Simulation summary

r²SCAN+U predicts that Cu24Fe2O15 in C2, No. 5 has a ρ_calc of 5.75 g/cm3 and a ΔE vs. competing phases of 35 meV atom⁻¹. r2SCAN meta-GGA gives ZrIr2Zn in Fm-3m, No. 225 an unscreened Drude plasma frequency ħω_p of 2.12 eV, a lowest volume plasmon energy Ep of 14.75 eV, a Q_LSP (−ε′/ε″) at 633 nm of 0.38, a solar absorptance αs (opaque) of 43 %, a visible light transmission (VLT) through a 10 nm film of 33 % and a mean imaginary part of the interband dielectric function from 800 to 2500 nm of 45. HSE06 hybrid DFT predicts that C on N's site next to Cd on Ga's site in wurtzite GaN in P63mc has a metastable (3+/2+) CTL above the VBM of 0.29 eV, a metastable (3+/2+) CTL below the CBM of 2.91 eV, a metastable (2+/1+) CTL above the VBM of 1.85 eV, a metastable (2+/1+) CTL below the CBM of 1.35 eV, a metastable (1+/0) CTL above the VBM of 0.50 eV and a metastable donor ionization energy (1+/0) of 2.70 eV. r²SCAN with HSE06 band edges gives the Ho_La defect in LaCuHf2N4 in Cmcm, No. 63 (host decomposition products as atomic reservoirs) an E_form (EF at midgap) of 1.06 eV. r2SCAN meta-GGA predicts that TlLuP2S6 in P2_1, No. 4 has an average Bader charge of Tl of 0.69 e, an average Bader charge of Lu of 2.02 e, an average Bader charge of P of 1.39 e and an average Bader charge of S of -0.92 e. DFT (PBEsol) predicts that TaMoSi3C5 in R3m, No. 160 (remark: without LO-TO splitting) has a highest optical phonon frequency at Γ of 820 cm⁻¹. r²SCAN with HSE06 band edges gives the Ru_i defect in ferroelectric orthorhombic zirconium dioxide (under the most favorable growth conditions for the defect) (remark: further charges may be stable) an E_form (EF at midgap) of 4.25 eV. r²SCAN+rVV10 predicts that ScB2(0001) [P6/mmm] on CdSe(10-10) [P6_3mc] (remark: this method failed a lab check: work of separation) has a work of separation W_sep of 1.82 J m⁻². r2SCAN meta-GGA predicts that Rb2SnCl4I2 in I4/mmm, No. 139 has a reflectivity at 589 nm of 11.30 %, a real refractive index (589 nm) of 2.012, an extinction coefficient κ (λ = 589 nm) of 0.033, a real refractive index (193 nm) of 2.297 and an extinction coefficient κ (λ = 193 nm) of 1.137. r2SCAN meta-GGA predicts that Ta4NbMn5 in P4/mmm, No. 123 (remark: metallic, and in good metals electrons carry most of the heat) has a bulk-to-shear modulus ratio of 2.00, a compressional wave velocity of 5.69 km s⁻¹, a vt of 3.12 km s⁻¹, a mean sound velocity vm of 3.48 km s⁻¹, a Debye temperature TD of 428 K and a κ_min of 1.1 W/m-K. r2SCAN meta-GGA gives ScCu2Al2 in I4/mmm, No. 139 a Vzz(Sc) of 0.87 ×10²¹ V/m², an asymmetry parameter of the electric field gradient at Sc of 0.00, a magnitude of e²qQ/h at the Sc site of 4.64 MHz and a Sc NQR frequency ν_NQR (highest line) of 0.994 MHz. r²SCAN+rVV10 predicts that CsLiSnSe2 in C2/m, No. 12 has a me* along b of 0.18 mₑ, a [10−1]-direction electron mass of 0.45 mₑ and an electron effective mass along an axis tilted 28 degrees from [101] of 0.96 mₑ.